Simulation summary

crystal & symmetry & functional & total spin moment [μB per formula unit] \\
\hline
Mg6SiO8 & Fm-3m & r2SCAN meta-GGA & 0.00 \\
rhombohedral AlCrO$_{3}$ & R3c, rhombohedral & r2SCAN meta-GGA & 3.0 \\